First-principles data

* CsK2AsO4 (I-42m, tetragonal), 10 GPa: r2SCAN+D4 (remark: without LO-TO splitting) highest zone-center phonon 844 cm-1
* Dy2O3 (Ia-3, cubic), Si-for-O substitution: r2SCAN with HSE06 band edges zero phonon line (hole capture at charge +3) 3.22 eV, mean phonon energy (hole capture at charge +3) 50 meV, emission peak if radiative (hole capture at charge +3) 2.26 eV
* Lu2HfSnS6 (C2/m), (001) surface, another cut: r2SCAN+rVV10 (remark: may be polar) surface energy 0.52 J/m2
* ZrSnO4 (C2/c), at 600 K: r2SCAN lattice thermal conductivity 3.5 W/(m K), isotopically pure lattice thermal conductivity 3.5 W/(m K), lattice thermal conductivity in 100 nm grains 3.0 W/(m K), lattice thermal diffusivity 1.1 mm²/s, isochoric heat capacity 3.33 MJ/(m³ K), heat capacity weighted anharmonic linewidth percent of frequency 5.3
* KLiSiAs2 (C2/m, monoclinic): r2SCAN distance to the next valence band 0.49 eV
* RbInO2 (R-3m, rhombohedral), temperature: 300: Boltzmann equation in the hybrid HSE06 mean lattice thermal conductivity at 300 K by the Boltzmann equation in HSE06 7.51 W/(m K), lattice thermal conductivity in its worst direction at 300 K by the Boltzmann equation in HSE06 5.35 W/(m K), ratio of the best direction's lattice thermal conductivity to the worst's at 300 K by the Boltzmann equation in HSE06 1.60, mean width of the phonons, as a share of their frequency, at 300 K by the Boltzmann equation in HSE06 2.38 %, share of the lattice thermal conductivity that is tunnelling between modes at 300 K by the Boltzmann equation in HSE06 2.40 %
* Lu2RuRh (Fm-3m, cubic): r2SCAN plasma frequency 6.30 eV, rms Fermi velocity 7.97 ×10⁵ m/s, resistivity times mean free path 10.1 ×10⁻¹⁶ Ω m²
* Pd2VO6 (P42/mnm): r2SCAN largest atomic moment 0.57 μB, magnetisation 0.00 T, lead of parallel spins over the best other order -22 meV per magnetic atom
* La4Y3MgTe8 (R-3m): r2SCAN+rVV10 colour CIELAB (L*) 50, colour CIELAB (a*) 15, colour CIELAB (b*) 8, colour CIELAB (C*) 17
* CrHI4 (C2/c, monoclinic): r2SCAN+SOC orbital moments (spins along b, Cr) 0.047 μB
* Fe3Ni5 (Cmmm, orthorhombic): r2SCAN density of states within about 0.2 eV of the Fermi level 0.571 states/eV per atom, spin polarisation near the Fermi level -54.47 %, largest spin moment on one atom 3.065 μB
* InGa7Se6S2 (P3m1): PET-OMAD-S+D3(BJ) (machine-learned potential) volume 22.7 Å³/atom
* AgCdInSe3 (Cm), holes: r2SCAN+SOC (remark: The undoped crystal's own electrons and holes change the coefficient by 10 μV/K or more up to 10¹⁸ per cm³ at 300 K, up to 10¹⁹ at 600 K and up to 10²⁰ at 900 K, and the second set's often at heavier doping and lower temperature too. Those values, of which some even have their sign reversed, hang on the gap, and on giving electrons and holes the same relaxation time. r2SCAN usually makes a gap too narrow. HSE06 gives these bands a gap of 0.71 eV) Seebeck coefficient at 900 K (doping 1e+18 per cm³) -76 μV/K, Seebeck coefficient at 900 K (doping 1e+19 per cm³) 23 μV/K, Seebeck coefficient at 900 K (doping 1e+20 per cm³) 239 μV/K, Seebeck coefficient at 900 K (doping 1e+21 per cm³) 87 μV/K
* Sm (0001) on HfPdSn (110): r2SCAN+rVV10 shortest distance across 2.83 Å, interface dipole -0.90 eV
* BaCr4S7 (P21/c, monoclinic): r2SCAN electrons per atom (filled shells, Ba 5p) 6.0, band centre from the valence band top (filled shells, Ba 5p) -12.92 eV, electrons per atom (filled shells, Cr 3d) 4.7, band centre from the valence band top (filled shells, Cr 3d) -2.21 eV, electrons per atom (filled shells, S 3p) 4.8, band centre from the valence band top (filled shells, S 3p) -2.91 eV
* ScH2I3 (P63/mmc, hexagonal): r2SCAN+rVV10 electron effective mass 0.91 m_e